First-principles data

At the DFT (r2SCAN) level, Ca2AuZnSn2 [P-6m2] shows a plasma frequency of 3.82 eV, a rms Fermi velocity of 5.13 ×10⁵ m/s, a resistivity times mean free path of 20.3 ×10⁻¹⁶ Ω m², a lowest plasma frequency of 3.65 eV, a highest plasma frequency of 4.13 eV and a resistivity times mean free path along best axis of 15.5 ×10⁻¹⁶ Ω m². At the DFT (r2SCAN) level, Sc₂Pd₈Te [P4/mmm] shows a plasma frequency of 3.15 eV, a rms Fermi velocity of 4.98 ×10⁵ m/s, a resistivity times mean free path of 27.7 ×10⁻¹⁶ Ω m², a lowest plasma frequency of 2.94 eV, a highest plasma frequency of 3.53 eV and a resistivity times mean free path along best axis of 26.7 ×10⁻¹⁶ Ω m². At the r²SCAN+rVV10 level, Ag₂SbAsTe₄ [P2/m] shows a plasma frequency of 3.16 eV, a rms Fermi velocity of 5.70 ×10⁵ m/s, a resistivity times mean free path of 31.3 ×10⁻¹⁶ Ω m², a lowest plasma frequency of 3.07 eV, a highest plasma frequency of 3.28 eV and a resistivity times mean free path along best axis of 30.2 ×10⁻¹⁶ Ω m². According to r²SCAN+rVV10, AgInS2 [P3m1] has a plasma frequency of 0.74 eV, a rms Fermi velocity of 1.80 ×10⁵ m/s, a resistivity times mean free path of 199 ×10⁻¹⁶ Ω m², a lowest plasma frequency of 0.58 eV, a highest plasma frequency of 0.80 eV and a resistivity times mean free path along best axis of 164 ×10⁻¹⁶ Ω m². At the DFT (r2SCAN) level, Sc2Mg3Co2 [Cmmm] shows a plasma frequency of 3.59 eV, a rms Fermi velocity of 4.95 ×10⁵ m/s, a resistivity times mean free path of 22.3 ×10⁻¹⁶ Ω m², a lowest plasma frequency of 0.96 eV, a highest plasma frequency of 4.49 eV and a resistivity times mean free path along best axis of 15.4 ×10⁻¹⁶ Ω m². At the DFT (r2SCAN) level, HfZrTiNi₄As₄ [Pm] shows a plasma frequency of 1.12 eV, a rms Fermi velocity of 1.89 ×10⁵ m/s, a resistivity times mean free path of 84.3 ×10⁻¹⁶ Ω m², a lowest plasma frequency of 0.89 eV, a highest plasma frequency of 1.24 eV and a resistivity times mean free path along best axis of 72.1 ×10⁻¹⁶ Ω m². According to DFT (r2SCAN), Sr₅Sn₄ [C2/m] has a plasma frequency of 1.47 eV, a rms Fermi velocity of 3.40 ×10⁵ m/s, a resistivity times mean free path of 83.7 ×10⁻¹⁶ Ω m², a lowest plasma frequency of 0.90 eV, a highest plasma frequency of 1.90 eV and a resistivity times mean free path along best axis of 54.3 ×10⁻¹⁶ Ω m². According to DFT (r2SCAN), Sr3Zn8 [Immm] has a plasma frequency of 4.71 eV, a rms Fermi velocity of 5.66 ×10⁵ m/s, a resistivity times mean free path of 13.4 ×10⁻¹⁶ Ω m², a lowest plasma frequency of 3.76 eV, a highest plasma frequency of 5.13 eV and a resistivity times mean free path along best axis of 10.8 ×10⁻¹⁶ Ω m². According to DFT (r2SCAN), Mn₃FePt₁₂ [P4/mmm] has a plasma frequency of 5.15 eV, a rms Fermi velocity of 4.73 ×10⁵ m/s, a resistivity times mean free path of 9.95 ×10⁻¹⁶ Ω m², a lowest plasma frequency of 4.90 eV, a highest plasma frequency of 5.27 eV and a resistivity times mean free path along best axis of 9.56 ×10⁻¹⁶ Ω m². At the DFT (r2SCAN) level, Sc₆RuPd [I4/mmm] shows a plasma frequency of 2.88 eV, a rms Fermi velocity of 3.14 ×10⁵ m/s, a resistivity times mean free path of 21.4 ×10⁻¹⁶ Ω m², a lowest plasma frequency of 1.88 eV, a highest plasma frequency of 3.26 eV and a resistivity times mean free path along best axis of 17.8 ×10⁻¹⁶ Ω m². At the DFT (r2SCAN) level, Ta₂Cu₃Ge [P6₃/mmc] shows a plasma frequency of 3.47 eV, a rms Fermi velocity of 2.83 ×10⁵ m/s, a resistivity times mean free path of 12.5 ×10⁻¹⁶ Ω m², a lowest plasma frequency of 2.69 eV, a highest plasma frequency of 4.64 eV and a resistivity times mean free path along best axis of 7.03 ×10⁻¹⁶ Ω m². At the DFT (r2SCAN) level, Ag6(BO4)(SO4) [I41/amd] shows a plasma frequency of 0.81 eV, a rms Fermi velocity of 1.07 ×10⁵ m/s, a resistivity times mean free path of 93.1 ×10⁻¹⁶ Ω m², a lowest plasma frequency of 0.65 eV, a highest plasma frequency of 1.05 eV and a resistivity times mean free path along best axis of 73.1 ×10⁻¹⁶ Ω m².